{"compound": "non-crystalline (SiO2)0.789(Al2O3)0.111(MgO)0.1", "method": "r²SCAN with HSE06's shift", "remark": "a learned potential made the glass", "calculated Tauc gap [eV]": 6.761, "optical constant n at 633 nm": 1.497}
{"compound": "non-crystalline Ga18Ge29Te53 (at.%)", "method": "r²SCAN with HSE06's shift", "remark": "a learned potential made the glass; this method failed a lab check: Tauc gap, between like materials", "calculated Tauc gap [eV]": 0.750}
{"compound": "amorphous Hf79Ta12Si9 oxide", "method": "r²SCAN with HSE06's shift", "remark": "a learned potential made the glass", "calculated Tauc gap [eV]": 5.183, "optical constant n at 633 nm": 2.061}
{"compound": "non-crystalline (HfO2)0.743(ZrO2)0.209(Y2O3)0.047", "method": "r²SCAN with HSE06's shift", "remark": "a learned potential made the glass", "calculated Tauc gap [eV]": 5.33, "optical constant n at 633 nm": 2.091}
{"compound": "non-crystalline (SiO2)0.701(Al2O3)0.188(B2O3)0.11", "method": "r²SCAN with HSE06's shift", "remark": "a learned potential made the glass", "calculated Tauc gap [eV]": 6.795, "optical constant n at 633 nm": 1.506}
{"compound": "non-crystalline (Ta2O5)0.565(Al2O3)0.176(Nb2O5)0.111(SiO2)0.148", "method": "r²SCAN with HSE06's shift", "remark": "a learned potential made the glass", "calculated Tauc gap [eV]": 4.576, "optical constant n at 633 nm": 1.971}
{"compound": "non-crystalline (HfO2)0.813(Al2O3)0.07(ZrO2)0.118", "method": "r²SCAN with HSE06's shift", "remark": "a learned potential made the glass", "calculated Tauc gap [eV]": 5.407, "optical constant n at 633 nm": 2.077}
{"compound": "non-crystalline (HfO2)0.658(Al2O3)0.242(TiO2)0.099", "method": "r²SCAN with HSE06's shift", "remark": "a learned potential made the glass", "calculated Tauc gap [eV]": 4.113, "optical constant n at 633 nm": 1.991}
{"compound": "non-crystalline (GeO2)0.526(ZnO)0.421(Al2O3)0.053", "method": "r²SCAN with HSE06's shift", "remark": "a learned potential made the glass", "calculated Tauc gap [eV]": 3.488, "optical constant n at 633 nm": 1.834}
{"compound": "non-crystalline (HfO2)0.52(ZrO2)0.31(SiO2)0.17", "method": "r²SCAN with HSE06's shift", "remark": "a learned potential made the glass", "calculated Tauc gap [eV]": 5.458, "optical constant n at 633 nm": 2.018}
{"compound": "non-crystalline Ge42Si14Te27Se17 (at.%)", "method": "r²SCAN with HSE06's shift", "remark": "a learned potential made the glass; this method failed a lab check: Tauc gap, between like materials", "calculated Tauc gap [eV]": 0.660}
{"compound": "non-crystalline As13Se87 (at.%)", "method": "r²SCAN with HSE06's shift", "remark": "a learned potential made the glass; this method failed a lab check: Tauc gap, between like materials", "calculated Tauc gap [eV]": 1.369}
{"compound": "amorphous Si31Te69", "method": "r²SCAN with HSE06's shift", "remark": "a learned potential made the glass; this method failed a lab check: Tauc gap, between like materials", "calculated Tauc gap [eV]": 1.174}
{"compound": "amorphous Hf66Ba22Al12 oxide", "method": "r²SCAN with HSE06's shift", "remark": "a learned potential made the glass", "calculated Tauc gap [eV]": 5.664, "optical constant n at 633 nm": 1.934}
{"compound": "non-crystalline As23Te11Se66 (at.%)", "method": "r²SCAN with HSE06's shift", "remark": "a learned potential made the glass; this method failed a lab check: Tauc gap, between like materials", "calculated Tauc gap [eV]": 1.332}
{"compound": "amorphous As23Sn12Te65", "method": "r²SCAN with HSE06's shift", "remark": "a learned potential made the glass; this method failed a lab check: Tauc gap, between like materials", "calculated Tauc gap [eV]": 0.384}
{"compound": "amorphous Hf54Y38Al8 oxynitride with 19% N", "method": "r²SCAN with HSE06's shift", "remark": "a learned potential made the glass", "calculated Tauc gap [eV]": 4.162, "optical constant n at 633 nm": 2.144}
{"compound": "non-crystalline Hf0.76Sr0.24O1.369N0.261", "method": "r²SCAN with HSE06's shift", "remark": "a learned potential made the glass", "calculated Tauc gap [eV]": 4.064, "optical constant n at 633 nm": 2.115}
{"compound": "non-crystalline (HfO2)0.56(La2O3)0.19(ZrO2)0.25", "method": "r²SCAN with HSE06's shift", "remark": "a learned potential made the glass", "calculated Tauc gap [eV]": 5.359, "optical constant n at 633 nm": 2.087}
{"compound": "non-crystalline Ge31As8Sb23Te38 (at.%)", "method": "r²SCAN with HSE06's shift", "remark": "a learned potential made the glass; this method failed a lab check: Tauc gap, between like materials", "calculated Tauc gap [eV]": 0.341}
{"compound": "non-crystalline (Al2O3)0.429(SiO2)0.571", "method": "r²SCAN with HSE06's shift", "remark": "a learned potential made the glass", "calculated Tauc gap [eV]": 6.115, "optical constant n at 633 nm": 1.578}
{"compound": "amorphous Ge33S67", "method": "r²SCAN with HSE06's shift", "remark": "a learned potential made the glass; this method failed a lab check: Tauc gap, between like materials", "calculated Tauc gap [eV]": 2.24}
{"compound": "non-crystalline (Ta2O5)0.619(Y2O3)0.15(TiO2)0.142(SiO2)0.088", "method": "r²SCAN with HSE06's shift", "remark": "a learned potential made the glass", "calculated Tauc gap [eV]": 4.635, "optical constant n at 633 nm": 2.058}
{"compound": "non-crystalline (Ta2O5)0.389(MgO)0.361(HfO2)0.153(ZrO2)0.097", "method": "r²SCAN with HSE06's shift", "remark": "a learned potential made the glass", "calculated Tauc gap [eV]": 4.917, "optical constant n at 633 nm": 2.033}
{"compound": "non-crystalline Ge45Sb18Se37 (at.%)", "method": "r²SCAN with HSE06's shift", "remark": "a learned potential made the glass; this method failed a lab check: Tauc gap, between like materials", "calculated Tauc gap [eV]": 0.499}
{"compound": "amorphous Si54Mg40B6 oxynitride with 35% N", "method": "r²SCAN with HSE06's shift", "remark": "a learned potential made the glass", "calculated Tauc gap [eV]": 4.88, "optical constant n at 633 nm": 1.737}
{"compound": "non-crystalline (In2O3)0.446(Al2O3)0.207(WO3)0.198(ZnO)0.149", "method": "r²SCAN with HSE06's shift", "remark": "a learned potential made the glass", "calculated Tauc gap [eV]": 3.443, "optical constant n at 633 nm": 2.003}
{"compound": "non-crystalline (SiO2)0.726(Al2O3)0.115(B2O3)0.115(P2O5)0.045", "method": "r²SCAN with HSE06's shift", "remark": "a learned potential made the glass", "calculated Tauc gap [eV]": 7.452, "optical constant n at 633 nm": 1.474}
{"compound": "non-crystalline (Y2O3)0.223(TiO2)0.378(SiO2)0.27(Ta2O5)0.128", "method": "r²SCAN with HSE06's shift", "remark": "a learned potential made the glass", "calculated Tauc gap [eV]": 4.502, "optical constant n at 633 nm": 1.998}
{"compound": "non-crystalline (TiO2)0.571(Al2O3)0.257(La2O3)0.171", "method": "r²SCAN with HSE06's shift", "remark": "a learned potential made the glass", "calculated Tauc gap [eV]": 4.41, "optical constant n at 633 nm": 2.042}
{"compound": "amorphous Sb50As19S31", "method": "r²SCAN with HSE06's shift", "remark": "a learned potential made the glass; this method failed a lab check: Tauc gap, between like materials", "calculated Tauc gap [eV]": 0.542}
{"compound": "non-crystalline (Ta2O5)0.52(Bi2O3)0.48", "method": "r²SCAN with HSE06's shift", "remark": "a learned potential made the glass", "calculated Tauc gap [eV]": 3.90, "optical constant n at 633 nm": 2.259}